compound; symmetry; case; theory; remark; result; expt.
film of TiPt3 on aluminum nitride (0001); -; -; r²SCAN with HSE06 band edges; this method failed its lab check; "electron barrier 3.61 eV; hole barrier 2.00 eV"; -
VB3; No. 12; -; r2SCAN; metallic, and in good metals electrons carry most of the heat; "electronic thermal conductivity by Wiedemann Franz at 300 K 51 W/(m K); bulk over shear modulus 1.09; longitudinal sound speed 11.7 km/s; transverse sound speed 7.50 km/s; mean sound speed 8.24 km/s; Debye temperature 1241 K; minimum lattice thermal conductivity 3.8 W/(m K)"; -
ordered CdS0.5Te0.5; No. 31; (100)-oriented surface, 13.1 Å thin film; HSE06; -; surface ionization energy 6.12 eV; -
ordered Sc0.25Al0.75N; No. 8; -; r2SCAN; -; "band edge's slope at 300 K (conduction edge at a fixed lattice) -0.36 meV/K; band edge's zero point shift (conduction edge at a fixed lattice) -189 meV; band edge's shift at 300 K (conduction edge at a fixed lattice) -245 meV"; -
NaMo6Cl13; No. 2; -; r²SCAN+U+rVV10; -; "electrons per atom (filled shells, Mo 4d) 5.0; band centre from the valence band top (filled shells, Mo 4d) -2.10 eV; electrons per atom (filled shells, Cl 3p) 5.3; band centre from the valence band top (filled shells, Cl 3p) -3.05 eV"; -
BaCa2Si6; No. 71; -; r2SCAN; -; "field gradient Vzz (Ba) 1.86 ×10²¹ V/m²; field gradient's asymmetry (Ba) 0.50; quadrupole coupling size (Ba) 10.6 MHz; highest NQR line (Ba) 5.52 MHz; field gradient Vzz (Ca) 0.77 ×10²¹ V/m²; field gradient's asymmetry (Ca) 0.40"; -
Ag2PO4; No. 139; -; r2SCAN; -; "site moments (Ag) 0.16 μB; site moments (O) 0.08 μB"; -
CsTmZnSe3; No. 63; -; r²SCAN+rVV10; 4f levels left out; "energy above hull 0.0 meV/atom; density 5.78 g/cm³"; density 5.711 g/cm³ (orthorhombic, 153 K, X-ray density from lattice parameters)
RbKPuCl6; No. 163; -; r²SCAN+rVV10; -; "energy above hull 40 meV/atom; cohesive energy 3.72 eV/atom; density 3.11 g/cm³; formation energy with spin-orbit coupling -2.250 eV/atom"; -
La2MnZnAs2O2; No. 115; -; r2SCAN; -; volume 19.1 Å³ per atom; -
NaCuS; P63/mmc; -; PET-OMAD-S (machine-learned potential); -; "lowest optical phonon at the zone centre (negative if imaginary) 60.30 cm⁻¹; mean lattice thermal conductivity at 300 K 2.958 W/(m K); lattice thermal conductivity across the c axis at 300 K 3.848 W/(m K); lattice thermal conductivity along the c axis at 300 K 1.176 W/(m K); mean lattice thermal conductivity at 300 K with a single isotope of each element 2.993 W/(m K)"; -
Pt3Sn2Ge2; C2/m; -; r2SCAN; -; states at Fermi level with spin-orbit coupling 0.32 per eV per atom; -
K2Na2MgZn3P4; No. 42; ε_[100] = +2%, uniaxial; PBEsol; -; lowest optical phonon at the zone centre (negative if imaginary) 94.56 cm⁻¹; -
Pr2Ta2O7Cl2; No. 12; T = 300 K; r2SCAN; -; "frequency below which heat is carried in 100 nm grains (50%) 84 cm-1; frequency below which heat is carried in 100 nm grains (90%) 284 cm-1"; -
NASICON-type magnesium titanium phosphate; -; -; r²SCAN+SOC; -; "valence spin splitting 0.00 meV; valence spin splitting coefficient α 0.00 eV Å; conduction spin splitting 0.00 meV; conduction spin splitting coefficient α 0.00 eV Å"; -
ordered Mg1.75Zn0.25In3; No. 2; -; r2SCAN; -; "states at the Fermi level per eV per atom of its element (Zn 3d) 0.005; states at the Fermi level per eV per atom of its element (In 5s) 0.11; states at the Fermi level per eV per atom of its element (In 5p) 0.44"; -
KNd(SO4)2; P-1; -; r2SCAN; -; "highest phonon frequency 1260 cm-1; highest longitudinal phonon frequency at gamma 1260 cm-1; mean phonon frequency 476 cm-1; Debye temperature of the mean phonon frequency 914 K; widest phonon gap 327 cm-1; zero point energy 88.6 meV/atom"; -
barium zirconium oxide (BaZrO3); No. 167; Al_{Zr} center; r²SCAN with HSE06 band edges; -; "zero phonon line (electron capture at charge 0) 3.77 eV; relaxation energy (electron capture at charge 0) 1.15 eV; mean phonon energy (electron capture at charge 0) 51 meV; lower bound on the Huang Rhys factor (electron capture at charge 0) 22.5; classical barrier to nonradiative capture (electron capture at charge 0) 1.48 eV; emission peak if radiative (electron capture at charge 0) 2.61 eV"; -
V6InSb; No. 200; -; r2SCAN; -; "field gradient Vzz (V) -2.74 ×10²¹ V/m²; field gradient's asymmetry (V) 0.96; quadrupole coupling size (V) 3.44 MHz; highest NQR line (V) 0.664 MHz; field gradient Vzz (In) 2.44 ×10²¹ V/m²; field gradient's asymmetry (In) 0.00"; -
Ag3PdF6; No. 14; -; r2SCAN; -; "energy above hull 7 meV/atom; cohesive energy 3.12 eV/atom; density 6.26 g/cm³"; -
ZrPd6Au2; No. 136; -; r2SCAN; -; "field gradient Vzz (Zr) -0.81 ×10²¹ V/m²; quadrupole coupling size (Zr) 3.46 MHz; highest NQR line (Zr) 1.03 MHz"; -
Sc8AgGa2; No. 12; (110)-oriented surface, 4.4 Å thin film; PET-OMAD-S (machine-learned potential); -; surface energy 1.14 J/m²; -
amorphous ZTO (Zn:Sn = 51:49); -; -; r²SCAN+rVV10; a learned potential made the glass; "electronic dielectric constant 4.23; static dielectric constant 14.9"; -
Mg2SnGeO6; No. 12; -; PBEsol; -; theoretical smallest direct gap 2.342 eV; -
ZrTiS4; P2/m; -; r²SCAN+rVV10; -; "shear modulus 27.9 GPa; Young's modulus 67.8 GPa; Poisson ratio 0.22; density 3.51 g/cm³; hydrostatic bulk modulus 31.1 GPa; universal anisotropy index 4.5"; -
ScAuGa; No. 187; -; r2SCAN; -; "field gradient Vzz (Ga) 7.01 ×10²¹ V/m²; field gradient's asymmetry (Ga) 0.00; quadrupole coupling size (Ga) 29.0 MHz; highest NQR line (Ga) 14.5 MHz"; -
La4ZnAl; No. 12; -; r2SCAN; -; theoretical band gap 0.00 eV; -
InGa2P2As; No. 44; -; LDA; -; theoretical band gap 0.42 eV; -
CaCuIrO5; No. 1; -; HSE06; -; theoretical band gap 0.50 eV; -
TiGeO4; No. 113; -; r2SCAN; -; "density 5.17 g/cm³; energy above competing phases 49 meV/atom; cohesive energy 5.84 eV/atom"; -
TaNb2SiC4; P3m1; P3m1 order with 10% unlike pairs; r2SCAN; -; "density 6.959 g/cm³; mean distance to the nearest neighbour 2.014 Å; lattice constant a 3.296 Å; lattice constant c 22.47 Å"; -
InGa2Al2N5; I4mm; (110) surface, 6.4 Å film; r2SCAN; -; surface energy 0.91 J/m²; -